Computed values

Formula & Space group & Case & Method & Remark & Result \\
\hline
F6 Ir1 Y1 & R$\bar{3}$ & - & r2SCAN+SOC & - & Δ$_{SO}$ 0.77 eV; magnitude of the valence-band spin splitting 0.00 meV; VB spin-splitting coefficient α 0.00 eV Å; spin splitting of the conduction band 0.00 meV; spin-splitting parameter α of the conduction band 0.00 eV Å \\
Bi1 N1 O1 Zn1 & P4/nmm & at 12 GPa & r²SCAN & - & E$_{onset}$ (α = 10 μm⁻¹) 2.337 eV; reflectance (589 nm) 34.15 %; real part of the complex refractive index at 589 nm 3.803; 589 nm extinction coefficient 0.175; real part of the complex refractive index at 193 nm 1.841; 193 nm extinction coefficient 1.850 \\
Co1 Pd3 Ti4 & P4/mmm & - & r²SCAN & - & site-projected magnetic moment of Co 1.31 μ_B \\
K1 O3 P1 & P2$_{1}$/c & - & r²SCAN & - & DOS effective mass m$_{d}$* of the conduction band 0.55 mₑ; effective density of states at the conduction band edge at 300 K 1e+19 cm^-3; energy of the next conduction band above the lowest one 0.93 eV; effective mass of a hole (m*$_{h}$) 39 mₑ; effective hole mass for density of states calculations 19 mₑ; 300 K effective density of valence-band states N$_{V}$ 2.1e+21 cm^-3 \\
Ce1 Cs1 Mn1 O3 & Cmcm & - & r2SCAN+U & - & manganese 3d occupation number per atom 5.2; occupied Mn 3d band center relative to the valence band maximum -4.45 eV; oxygen 2p occupation number per atom 5.0; occupied O 2p band center relative to the valence band maximum -4.21 eV \\
Cu2 Ni1 O5 W1 & P$\bar{1}$ & - & r2SCAN+U & - & atomic volume 11.7 A^3/atom \\
As1 Cu1 K1 Na1 & P2$_{1}$/m & Ag$_\text{Cu}$, 1 in 8 & BEEF-vdW & doubtful: it includes the strain energy of another functional's geometry & substitutional energy -0.01 eV \\
Co1 Re1 Ti4 & Cmmm & - & MACE-MPA-0 (machine-learned potential) & - & G$_{VRH}$ 59.51 GPa; polycrystalline Young's modulus (Hill) 158.3 GPa; ν$_{VRH}$ 0.330; speed of sound (longitudinal, polycrystalline) 5.415 km s⁻¹; transverse sound velocity v$_{t}$ of the polycrystalline aggregate 2.726 km s⁻¹; Debye temperature from elastic constants 368.3 K \\